First-principles data

According to PET-OMat, by thermodynamic integration, MnZnS2 in P3m1, trigonal has a melting temperature Tm calculated with a foundation potential of 1143 K, a latent heat of fusion (universal MLIP) of 69.2 kJ/mol and a volume change on melting (universal potential) of 3.5 %.
At the PBEsol+DMFT level, AgCo2Zr3 in P4/mmm, tetragonal shows a Sommerfeld constant of 22.086 mJ/(mol K²).
According to r²SCAN+rVV10, Ag3TcBr6Cl2 in C2/m has an energy above the hull (EAH) of 40 meV atom⁻¹, an E_coh of 2.83 eV atom⁻¹, a total density of states (TDOS) at EF of 0.48 per eV per atom, a band value of the electronic specific heat coefficient of 13.6 mJ/(mol K²) and a calculated density of 5.13 g/cm3.
According to r2SCAN meta-GGA, In3Zn4MgCa2 in P-4m2, tetragonal has an energy above the hull (EAH) of 97 meV atom⁻¹, an E_coh of 2.19 eV atom⁻¹, a total density of states (TDOS) at EF of 0.40 per eV per atom, a band value of the electronic specific heat coefficient of 9.5 mJ/(mol K²) and a calculated density of 5.27 g/cm3.
According to r2SCAN meta-GGA, Ba7SrCu7CoO24 in R3m has an energy above the hull (EAH) of 178 meV atom⁻¹, an E_coh of 4.42 eV atom⁻¹, a total density of states (TDOS) at EF of 0.62 per eV per atom, a band value of the electronic specific heat coefficient of 58.4 mJ/(mol K²) and a calculated density of 6.61 g/cm3.
At the r2SCAN meta-GGA level, MgZrIn2 in P4/mmm shows an energy above the hull (EAH) of 0.0 meV atom⁻¹, an E_coh of 3.42 eV atom⁻¹, a total density of states (TDOS) at EF of 0.30 per eV per atom, a band value of the electronic specific heat coefficient of 2.84 mJ/(mol K²) and a calculated density of 6.68 g/cm3.
According to r2SCAN meta-GGA, Ni3Sn with 4 of 18 Ni atoms replaced by Zn and 1 of 6 Sn atoms by Bi (remark: it fails the test of stability) has a relative volume of formation of -15.0 %, a formation energy of -0.1008 eV/atom and a signed distance to the convex hull of competing phases (negative if stable) of 0.12 eV/atom.
According to r²SCAN+rVV10, PdAu2Bi6 in P21/c has an energy above the hull (EAH) of 67 meV atom⁻¹, an E_coh of 3.05 eV atom⁻¹, a total density of states (TDOS) at EF of 0.48 per eV per atom, a band value of the electronic specific heat coefficient of 10.26 mJ/(mol K²), a calculated density of 12.19 g/cm3 and a formation energy per atom including spin-orbit coupling of 0.020 eV atom⁻¹.
At the PBEsol+DMFT level, Al5NiPt4 in Cmmm, orthorhombic shows a Sommerfeld constant of 8.80 mJ/(mol K²).
At the r2SCAN meta-GGA level, MoSrO4 in Cmcm, orthorhombic shows a phonon entropy at 50 K of 15.6 J/(mol K), a phonon entropy at 100 K of 48.0 J/(mol K), a phonon entropy at 200 K of 104.4 J/(mol K), a phonon entropy at 298 K of 146.4 J/(mol K), a phonon entropy at 600 K of 235.2 J/(mol K) and a phonon entropy at 1000 K of 307.2 J/(mol K). In the lab, MoSrO4 (tetragonal, I41/a) shows a standard entropy of 128.9 J/(mol K) (298 K).
According to PBEsol+DMFT, LaCoSi in P4/nmm (on the lattice of YCoSi) has a Sommerfeld constant of 7.554 mJ/(mol K²).
At the r2SCAN meta-GGA level, V2ZrCaO8 in I-4m2, tetragonal shows a phonon entropy at 50 K of 10 J/(mol K), a phonon entropy at 100 K of 49 J/(mol K), a phonon entropy at 200 K of 142 J/(mol K), a phonon entropy at 298 K of 221 J/(mol K), a phonon entropy at 600 K of 394 J/(mol K) and a phonon entropy at 1000 K of 538 J/(mol K).